Q: What does r²SCAN give for MgNb3Ru4 (space group I4/mmm)?
A: The mean Bader basin volume (Mg) is 4.9 Å³, the mean Bader basin volume (Nb) is 13.2 Å³ and the mean Bader basin volume (Ru) is 19.7 Å³.

Q: What does r²SCAN give for tetragonal Y₅MgAu₄ (space group P4/mmm)?
A: The mean Bader basin volume (Y) is 17.0 Å³, the mean Bader basin volume (Mg) is 27.7 Å³ and the mean Bader basin volume (Au) is 31.8 Å³.

Q: What does r²SCAN+rVV10 give for triclinic C₇H₅N₃O₂ (space group P1̄)?
A: The mean Bader basin volume (C) is 9.4 Å³, the mean Bader basin volume (H) is 5.3 Å³, the mean Bader basin volume (O) is 16.3 Å³ and the mean Bader basin volume (N) is 14.2 Å³.

Task: estimate the r²SCAN result for tetragonal MnGe₂Te₂F₂ (space group P4̄m2).
Answer: mean Bader basin volume (Mn) 16.3 Å³, mean Bader basin volume (Ge) 16.6 Å³, mean Bader basin volume (Te) 35.9 Å³ and mean Bader basin volume (F) 12.4 Å³

Task: estimate the r²SCAN result for hexagonal Nd₂Fe₁₂P₇ (space group P6̄).
Answer: mean Bader basin volume (Nd) 17.0 Å³, mean Bader basin volume (Fe) 10.9 Å³ and mean Bader basin volume (P) 16.0 Å³

Task: estimate the r²SCAN+rVV10 result for ramanite-(Rb) (RbB₅O₆(OH)₄·2H₂O).
Answer: mean Bader basin volume (Rb) 26.5 Å³, mean Bader basin volume (H) 1.8 Å³, mean Bader basin volume (B) 1.5 Å³ and mean Bader basin volume (O) 18.2 Å³

Task: estimate the r²SCAN result for monoclinic Ir₃Zn₇ (space group C2/m).
Answer: mean Bader basin volume (Ir) 19.1 Å³ and mean Bader basin volume (Zn) 11.3 Å³

Q: What does r²SCAN+rVV10 give for rhombohedral Cs₄AgSb₂Cl₁₂ (space group R3̄m)?
A: The mean Bader basin volume (Cs) is 37.2 Å³, the mean Bader basin volume (Ag) is 16.9 Å³, the mean Bader basin volume (Sb) is 17.0 Å³ and the mean Bader basin volume (Cl) is 31.2 Å³.